{"formula": "P-4m2 InGaP2(001) [zincblende (100)]/Fm-3m MgS(100) junction", "xc": "r²SCAN+rVV10 with HSE06 band edges", "valence band lineup (InGaP2 measured from MgS) [eV]": 1.73, "conduction band lineup (InGaP2 measured from MgS) [eV]": -0.32}